Calculated properties

NiAs-type titanium(II) sulfide | PET-OMAD-S (machine-learned potential) | bulk modulus: 138 GPa
C$_2$VZr (#187) | PBEsol | bulk modulus: 205 GPa
B2 GaRu | r²SCAN | bulk modulus: 226 GPa
Au (Fm-3m) | revPBE | bulk modulus: 125 GPa [measured: bulk modulus 173.2 GPa (298 K, isothermal)]
NaBF$_4$ (sodium fluoborate) (#152) | r²SCAN | bulk modulus: 28 GPa
layered LiO$_2$Rh | PBEsol | bulk modulus: 132 GPa
MoNb (#67) | MACE-MPA-0 (machine-learned potential) | bulk modulus: 252 GPa
D022 tantalum trialuminide (#139) | PET-OMat-S (machine-learned potential) | bulk modulus: 130 GPa
ORbTe$_2$Ti$_2$ (#123) | r2SCAN+rVV10 | bulk modulus: 48 GPa
zinc-blende tin carbide (#216) | PET-OMAD-S (machine-learned potential) | bulk modulus: 128 GPa
YCu2GeSi (I4mm) | r²SCAN | bulk modulus: 118 GPa
Ba$_2$FeTaO$_6$ (barium iron tantalate) (#225) | r2SCAN+U | bulk modulus: 167 GPa
SnSi7 (P3m1) | PET-OMAD-S (machine-learned potential) | bulk modulus: 79 GPa
Cu$_2$PtZn$_5$ (#139) | r²SCAN | bulk modulus: 142 GPa
CoGa$_8$Ta (#221) | r²SCAN | bulk modulus: 97 GPa
C$_2$HfTa (#123), m/n superlattice, m = 1, n = 1 | r²SCAN | bulk modulus: 291 GPa